DFT results

[Meep, on r2SCAN] LiAg₆Cd (#123): dense-line contrast of the mask = 95.6 %, two-pitch best-focus delta of the mask = 14.9 nm